Crystal & Space group & Functional & Result \\
\hline
hexagonal WTaB$_4$ & P$\bar{6}$m2 & PBE & unit cell volume 114.3 Å³; number of formula units Z 2 \\
cubic IrCoRuNb & F$\bar{4}$3m & PET-OMat-S (machine-learned potential) & unit cell volume 232.7 Å³; number of atoms in the cell 16 \\